DFT results

MoNiP (space group P-62m) | r²SCAN | plasma frequency 2.66 eV | RMS Fermi velocity 1.97 ×10⁵ m/s | ρ·λ 16.7 ×10⁻¹⁶ Ω m² | smallest principal plasma frequency 2.64 eV | maximum plasma energy ħω_p 2.70 eV | product of resistivity and electron mean free path along the most favourable axis 16.3 ×10⁻¹⁶ Ω m²
Zn2InAl2 (space group I4/mmm) | r²SCAN | plasma frequency 8.18 eV | RMS Fermi velocity 14.3 ×10⁵ m/s | ρ·λ 10.8 ×10⁻¹⁶ Ω m² | smallest principal plasma frequency 5.61 eV | maximum plasma energy ħω_p 9.20 eV | product of resistivity and electron mean free path along the most favourable axis 8.62 ×10⁻¹⁶ Ω m²
Ca4Ni3C5 (space group C2/m) | r²SCAN | plasma frequency 1.64 eV | RMS Fermi velocity 2.70 ×10⁵ m/s | ρ·λ 55.5 ×10⁻¹⁶ Ω m² | smallest principal plasma frequency 0.97 eV | maximum plasma energy ħω_p 2.15 eV | product of resistivity and electron mean free path along the most favourable axis 38.1 ×10⁻¹⁶ Ω m²
CaMg4Si2 (space group P42/mnm) | r²SCAN | plasma frequency 3.00 eV | RMS Fermi velocity 4.71 ×10⁵ m/s | ρ·λ 27.9 ×10⁻¹⁶ Ω m² | smallest principal plasma frequency 2.67 eV | maximum plasma energy ħω_p 3.15 eV | product of resistivity and electron mean free path along the most favourable axis 26.2 ×10⁻¹⁶ Ω m²
rock-salt neodymium monoselenide | r²SCAN+rVV10 | plasma frequency 6.49 eV | RMS Fermi velocity 9.32 ×10⁵ m/s | ρ·λ 11.4 ×10⁻¹⁶ Ω m²
CaLaSi2 (space group Pmc2_1) | r²SCAN | plasma frequency 2.39 eV | RMS Fermi velocity 3.04 ×10⁵ m/s | ρ·λ 29.9 ×10⁻¹⁶ Ω m² | smallest principal plasma frequency 1.63 eV | maximum plasma energy ħω_p 3.39 eV | product of resistivity and electron mean free path along the most favourable axis 16.8 ×10⁻¹⁶ Ω m²
Sc6Pd2Si (space group P-62m) | r²SCAN | plasma frequency 1.30 eV | RMS Fermi velocity 1.85 ×10⁵ m/s | ρ·λ 56.0 ×10⁻¹⁶ Ω m² | smallest principal plasma frequency 1.21 eV | maximum plasma energy ħω_p 1.47 eV | product of resistivity and electron mean free path along the most favourable axis 44.6 ×10⁻¹⁶ Ω m²
MoCr2Pt9 (space group P4/mmm) | r²SCAN | plasma frequency 3.90 eV | RMS Fermi velocity 2.97 ×10⁵ m/s | ρ·λ 11.0 ×10⁻¹⁶ Ω m² | smallest principal plasma frequency 3.16 eV | maximum plasma energy ħω_p 4.22 eV | product of resistivity and electron mean free path along the most favourable axis 9.67 ×10⁻¹⁶ Ω m²
Rb2Sc2Bi2S (space group I4/mmm) | r²SCAN+rVV10 | plasma frequency 1.26 eV | RMS Fermi velocity 3.14 ×10⁵ m/s | ρ·λ 102 ×10⁻¹⁶ Ω m² | smallest principal plasma frequency 1.04 eV | maximum plasma energy ħω_p 1.36 eV | product of resistivity and electron mean free path along the most favourable axis 92.1 ×10⁻¹⁶ Ω m²
Mg16Zn12Sn (space group Cm) | r²SCAN | plasma frequency 3.84 eV | RMS Fermi velocity 5.65 ×10⁵ m/s | ρ·λ 20.6 ×10⁻¹⁶ Ω m² | smallest principal plasma frequency 3.40 eV | maximum plasma energy ħω_p 4.16 eV | product of resistivity and electron mean free path along the most favourable axis 18.4 ×10⁻¹⁶ Ω m²
UZrSe4 (space group C2/m) | r²SCAN+rVV10 | plasma frequency 1.31 eV | RMS Fermi velocity 2.27 ×10⁵ m/s | ρ·λ 73.6 ×10⁻¹⁶ Ω m² | smallest principal plasma frequency 0.22 eV | maximum plasma energy ħω_p 1.76 eV | product of resistivity and electron mean free path along the most favourable axis 45.3 ×10⁻¹⁶ Ω m²
Hf2TiPt9 (space group P4/mmm) | r²SCAN | plasma frequency 1.97 eV | RMS Fermi velocity 4.13 ×10⁵ m/s | ρ·λ 68.8 ×10⁻¹⁶ Ω m² | smallest principal plasma frequency 1.73 eV | maximum plasma energy ħω_p 2.09 eV | product of resistivity and electron mean free path along the most favourable axis 66.4 ×10⁻¹⁶ Ω m²